formula & symmetry & method & result \\
\hline
Pd8GaSn2 & Immm & DFT-r2SCAN & energy above hull 60 meV/atom; cohesive energy 4.31 eV/atom; states at Fermi level 0.29 per eV per atom; unenhanced Sommerfeld coefficient 7.6 mJ/(mol K²); density 10.75 g/cm³; formation energy with spin-orbit coupling -0.474 eV/atom \\
hexagonal Sc$_5$In$_4$ & P6$_3$/mcm & DFT-r2SCAN & energy above hull 31 meV/atom; cohesive energy 3.80 eV/atom; states at Fermi level 0.68 per eV per atom; unenhanced Sommerfeld coefficient 14.40 mJ/(mol K²); density 5.48 g/cm³ \\
tetragonal Zr$_2$TaRu$_5$B$_2$ & P4/mbm & DFT-r2SCAN & energy above hull 0.0 meV/atom; cohesive energy 7.04 eV/atom; states at Fermi level 0.26 per eV per atom; unenhanced Sommerfeld coefficient 6.2 mJ/(mol K²); density 10.71 g/cm³; formation energy with spin-orbit coupling -0.725 eV/atom \\
tetragonal Ba$_4$CuZn$_4$ & P4$_2$/nmc & r²SCAN+rVV10 & energy above hull 90 meV/atom; cohesive energy 2.28 eV/atom; states at Fermi level 0.81 per eV per atom; unenhanced Sommerfeld coefficient 17.19 mJ/(mol K²); density 5.10 g/cm³ \\
rhombohedral Ca$_2$Pd$_3$Zn & R$\bar{3}$m & DFT-r2SCAN & energy above hull 0.0 meV/atom; cohesive energy 3.72 eV/atom; states at Fermi level 0.30 per eV per atom; unenhanced Sommerfeld coefficient 4.26 mJ/(mol K²); density 6.90 g/cm³ \\
orthorhombic Mn$_6$Rh$_5$Pd & Cmmm & DFT-r2SCAN & energy above hull 8 meV/atom; cohesive energy 4.66 eV/atom; states at Fermi level 0.67 per eV per atom; unenhanced Sommerfeld coefficient 18.8 mJ/(mol K²); density 9.32 g/cm³ \\
triclinic Yb$_2$CoOsO$_6$ & P$\bar{1}$ & r²SCAN+U & energy above hull 54 meV/atom; states at Fermi level 0.96 per eV per atom; unenhanced Sommerfeld coefficient 22.6 mJ/(mol K²); density 9.83 g/cm³; formation energy with spin-orbit coupling -2.357 eV/atom \\
tetragonal Sc$_2$PdPt$_9$ & P4/mmm & DFT-r2SCAN & energy above hull 6 meV/atom; cohesive energy 6.03 eV/atom; states at Fermi level 0.93 per eV per atom; unenhanced Sommerfeld coefficient 26.4 mJ/(mol K²); density 17.35 g/cm³; formation energy with spin-orbit coupling -0.729 eV/atom \\